crystal  symmetry  system  method  result
Ti2Ru3Al  P4/mmm  (110) surface, 8.6 Å film  r2SCAN  average nearest-neighbour interatomic distance 2.574 Å; slab thickness between the outermost nuclei 6.441 Å; shortest interatomic distance d_min 2.535 Å
MgNi4As2  P42/mnm  -  r2SCAN  modulus of rigidity 43 GPa; tensile modulus 119 GPa